First-principles data

- α-PbO2 (010) surface, 5.9 Å film: HSE12s theoretical direct gap E_g,dir 1.635 eV
- zinc-blende MgSe in F-43m, -2.4% biaxial strain in the (111) plane: HSE theoretical direct gap E_g,dir 3.657 eV; vs experiment: unstrained MgSe (zincblende, F-43m): band gap = 4.0 eV
- ordered In0.8Ga0.2P in I-4, tetragonal: r²SCAN theoretical direct gap E_g,dir 1.239 eV; vs experiment: In0.8Ga0.2P (alloy, F-43m): band gap = 1.54 eV (single crystal, 300 K, direct, absorption)
- chalcopyrite CuGaTe2: LC-ωPBE+SOC theoretical direct gap E_g,dir 5.245 eV; vs experiment: band gap = 1.23 eV (chalcopyrite)
- SrPbZn2Cl8 in I-4, tetragonal: TASK theoretical direct gap E_g,dir 5.994 eV
- HfSn2S4Se2 in P-3m1, trigonal: optB88-vdW theoretical direct gap E_g,dir 1.134 eV
- C2H8IN in C2/m: vdW-DF theoretical direct gap E_g,dir 4.578 eV
- Cs2LuAgF6 in Fm-3m, cubic: WC theoretical direct gap E_g,dir 3.459 eV
- AgAlS2 in P3m1, trigonal: PBEsol+D3(BJ) theoretical direct gap E_g,dir 1.894 eV; vs experiment: AgAlS2 (chalcopyrite, I-42d): band gap = 3.13 eV
- InGaWO6 in P-31c, trigonal: GGA-PBEsol theoretical direct gap E_g,dir 2.745 eV
- CdI2-type YbI2 in P-3m1, trigonal: HSE06+D3 (remark: doubtful: two programs disagree under rVV10; 4f levels left out) theoretical direct gap E_g,dir 5.100 eV, reciprocal of the direction-averaged inverse hole effective mass 0.872 m₀
- NaCaLaF6 in P3, trigonal, -2% biaxial strain in the (0001) plane: vdW-DF3-opt1 theoretical direct gap E_g,dir 7.252 eV
- anatase TiO2 in I41/amd, tetragonal: DFT-LDA theoretical direct gap E_g,dir 2.380 eV; vs experiment: smallest direct gap = 3.5 eV (anatase)
- 87R-SiC, +0.8% biaxial strain in the (0001) plane: GGA-PBEsol theoretical direct gap E_g,dir 2.987 eV; vs experiment: unstrained SiC (cubic, F-43m): smallest direct gap = 6.0 eV (300 K)
- TiMnPtAl in F-43m: DFT-LDA (remark: doubtful: the gap is so narrow that the bands may be crossed or inverted) theoretical direct gap E_g,dir 0.132 eV
- ScSn2TaO6 in Amm2, orthorhombic: LAK theoretical direct gap E_g,dir 3.028 eV